compound	symmetry	case	theory	remark	result	measured
Mn5Si3-type Ti$_{5}$Si$_{3}$	-	-	DFT-HSE06	-	unit-cell edge length a 7.413 Å; c-axis lattice parameter 5.093 Å	a = 7.49, c = 5.17 Å (D8_8)
PN$_{2}$H(001)	P2$_{1}$2$_{1}$2$_{1}$	top layer N, then H, from the bulk band edges	DFT-HSE06	-	surface electron affinity (EA) 2.04 eV	-
Ca2PuTe3	Immm	-	r²SCAN+rVV10	-	magnetization M 0.00 μB per atom	-
Ru$_{2}$TaZr	Fm$\bar{3}$m	-	DFT-r2SCAN	-	density of states at the Fermi energy 0.74 per eV per atom	-
Ag$_{6}$AsPO$_{8}$	R3	-	SCAN	-	calculated direct gap E$_{g}$,dir 0.728 eV	-
MgCdB4	Fmmm	-	r²SCAN+D4	-	calculated electronic band gap 0.00 eV	-
SnBaRb$_{2}$O$_{4}$	I$\bar{4}$	-	DFT-r2SCAN	-	formation energy per atom -1.97 eV/atom	-
MnFe$_{5}$GeGa	Amm2	-	DFT-PBEsol	-	ρ$_{calc}$ 8.653 g/cm³; mean nearest-neighbor separation 2.462 Å; unit-cell edge length a 4.095 Å; lattice parameter b 5.079 Å; c-axis lattice parameter 8.794 Å; avg. distance from Mn to its 12 NNs 2.523 Å	-
ZrS2 on Mo0.5W0.5Se2	-	-	r²SCAN+rVV10 with HSE06 band edges	-	conduction-band edge of ZrS$_{2}$ above that of Mo$_{0.5}$W$_{0.5}$Se$_{2}$ -1.262 eV	-
NbY$_{2}$KO$_{6}$	C2/m	-	DFT-HSE06	without LO-TO splitting	highest phonon wavenumber at q = 0 (without LO–TO splitting) 817 1/cm	-
Mo$_{15}$N$_{16}$	Cm	-	DFT-r2SCAN	-	plasma frequency 2.00 eV; root mean square (RMS) electron velocity on the Fermi surface 2.33 ×10⁵ m/s; interconnect figure of merit ρλ 31.4 ×10⁻¹⁶ Ω m²; smallest intraband plasma frequency 1.37 eV; maximum plasma frequency 2.32 eV; resistivity × MFP along the best axis 23.7 ×10⁻¹⁶ Ω m²	-
In4Se3S	Pmn21	-	r²SCAN+rVV10 shifted to the HSE06 gap	-	RI at 589 nm (along a) 3.47; RI at 589 nm (along b) 3.39; refractive index at 589 nm for light polarized along c 2.89	-
ordered In$_{0.75}$Ga$_{0.25}$P	P$\bar{4}$3m	p-type transport	r²SCAN with spin–orbit coupling	-	Seebeck coefficient S at T = 300 K and doping concentration 1e+18 cm⁻³ 530 μV/K; Seebeck coefficient S at T = 300 K and doping concentration 1e+19 cm⁻³ 336 μV/K; Seebeck coefficient S at T = 300 K and doping concentration 1e+20 cm⁻³ 165 μV/K; Seebeck coefficient S at T = 300 K and doping concentration 1e+21 cm⁻³ 48 μV/K	-
Na$_{2}$CoPO$_{4}$F	P6$_{3}$/m	-	r²SCAN+U	-	average spin moment per Co atom including induced moments 3 μB	-
In$_{0.4375}$Ga$_{0.5625}$As$_{0.1875}$P$_{0.8125}$/InAlAs (In fraction 0.8125) heterojunction grown on In$_{0.875}$Al$_{0.125}$P(001)	-	-	HSE06 with spin–orbit coupling	-	conduction-band edge of In$_{0.8125}$Al$_{0.1875}$As above that of In$_{0.4375}$Ga$_{0.5625}$As$_{0.1875}$P$_{0.8125}$ -0.345 eV; valence-band edge of In$_{0.4375}$Ga$_{0.5625}$As$_{0.1875}$P$_{0.8125}$ above that of In$_{0.8125}$Al$_{0.1875}$As -0.245 eV; calculated band gap E$_{g}$ of In$_{0.4375}$Ga$_{0.5625}$As$_{0.1875}$P$_{0.8125}$ 1.353 eV; calculated band gap E$_{g}$ of In$_{0.8125}$Al$_{0.1875}$As 0.763 eV	-
AgYSrCl$_{6}$	P$\bar{3}$1c	-	r²SCAN+rVV10	-	E$_{hull}$ 35 meV atom⁻¹; cohesive energy per atom 4.22 eV/atom; ρ$_{calc}$ 3.26 g/cm³	-